Task: estimate the GFN1-xTB (tight binding) result for Bi4STe2Se3 (space group No. 8).
Answer: unit cell volume 527.9 Å³ and number of atoms in the cell 20